Simulation summary

1. PaCo2Be2 in #139: DFT (r2SCAN) total magnetic moment per formula unit 0.00 μB
2. DySI in P21/c: DFT (r2SCAN) (remark: 4f moments left out) net moment 0.00 μB/formula unit
3. Fe2Mn in #139: DFT (r2SCAN) (remark: other calculations of this phase find no net moment) magnetic moment 7.81 μB per formula unit
4. MnS in #36: hybrid DFT (HSE06) magnetic moment 0.00 μB/formula unit
5. BaCdSbF in #129: DFT (r2SCAN) net magnetic moment 0.00 μB/formula unit
6. Li3SmSb2 in #164: DFT (r2SCAN) (remark: 4f moments left out) total magnetic moment 0.00 μB per formula unit
7. FeTa2Te6 in #2: r2SCAN+rVV10 net moment 0.00 μB per formula unit
8. Ni3Ag in #221: DFT (r2SCAN) (remark: another spin order may be lower) net moment 1.75 μB/formula unit
9. GaGeBi in I4mm: r2SCAN+rVV10 net magnetic moment 0.00 μB/formula unit
10. Zn3FeO4 in #29: r2SCAN+U total magnetic moment 0.00 μB per formula unit
11. MnNiGaO4 in Imma: PBE+U (remark: another spin order may be lower) magnetic moment 6.00 μB per formula unit
12. Na2MnF6 in #164: PBE+U (remark: another spin order may be lower) total magnetic moment 3.00 μB/formula unit